{"formula": "Rb3NaIr2O9", "sg": "P6_3/mmc", "xc": "DFT (r2SCAN)", "dNN(Ir–O) [Å]": 1.81, "dNN(Na–O) [Å]": 2.35, "dNN(Rb–O) [Å]": 3.02}
{"formula": "LaAu2Al3", "sg": "P6/mmm", "xc": "DFT (r2SCAN)", "La-site Vzz [×10²¹ V/m²]": 7.05, "asymmetry parameter of the electric field gradient at La": 0.00, "magnitude of CQ(La) [MHz]": 35.1, "highest pure quadrupole resonance frequency of lanthanum [MHz]": 7.53, "Al-site Vzz [×10²¹ V/m²]": 0.79, "asymmetry parameter of the electric field gradient at Al": 0.54}
{"formula": "Ba2ZnN2", "sg": "I4/mmm", "case": "positive charge carriers (holes)", "xc": "HSE06 + SOC", "Seebeck coefficient α for a doping density of 1e+18/cm³ at 600 K [μV K⁻¹]": 687, "Seebeck coefficient α for a doping density of 1e+19/cm³ at 600 K [μV K⁻¹]": 490, "Seebeck coefficient α for a doping density of 1e+20/cm³ at 600 K [μV K⁻¹]": 308, "Seebeck coefficient α for a doping density of 1e+21/cm³ at 600 K [μV K⁻¹]": 163}
{"formula": "SrCa3Po4", "sg": "Pm-3m", "case": "+1.5% biaxial strain in the (110) plane", "xc": "hybrid DFT (HSE06)", "density [g/cm³]": 5.849, "average nearest-neighbor distance ⟨dNN⟩ [Å]": 3.320, "minimum first-shell distance around Po [Å]": 3.320, "longest Po–X distance (X = first-shell neighbor) [Å]": 3.362, "εzz (z normal to the (110) plane) [%]": -1.135}